DFT results

Formula, Space group, Method, Result
trigonal Pt₅Te₇, P3m1, r²SCAN+D4, unit cell volume (12 atoms) 282.2 Å³
rhombohedral LuHfC₂, R3̄m, r2SCAN meta-GGA, "unit-cell volume (hexagonal axes, Z = 3) 161.8 Å³"
tetragonal Nb₂Si₂C₃, I4/mmm, optB88-vdW, conventional cell volume 161.5 Å³; number of atoms in the cell 14
rhombohedral Mo₄C₃, R3m, DFT (PBEsol), "unit cell volume (hexagonal axes, 21 atoms) 230.9 Å³; volume per atom 11.00 Å³"
tetragonal CaRhNiSi₂, I4̄m2, HSEsol, unit cell volume 153.6 Å³; number of formula units Z 2; volume per atom 15.36 Å³
trigonal CsTi₇Bi₃, P3̄m1, r²SCAN+rVV10, unit cell volume 528.2 Å³; number of atoms in the cell 22; volume per atom 24.01 Å³
orthorhombic MoWGe₄, Cmmm, r²SCAN+SOC, volume of the unit cell 180.6 Å³; number of atoms in the cell 12
monoclinic Au₈Zn₂Al, C2/m, HSE06 hybrid DFT, cell volume (Z = 2) 367.5 Å³; volume per atom 16.71 Å³
Ta2NbGe2, P4/mbm, r2SCAN meta-GGA, conventional cell volume (10 atoms) 165.8 Å³; volume per atom 16.58 Å³
AmTiO3Cl, C2/m, r2SCAN meta-GGA, unit cell volume 376.1 Å³; number of atoms in the cell 24; volume per atom 15.67 Å³
zinc blende GaP, -, GFN1-xTB (tight binding), cell volume V 180.3 Å³; number of formula units Z 4
tetragonal Cd₃F₂Br₄, I4/mmm, PET-MAD-S 1.6 (machine-learned potential), unit cell volume 541.1 Å³; number of atoms in the cell 18; volume per atom 30.06 Å³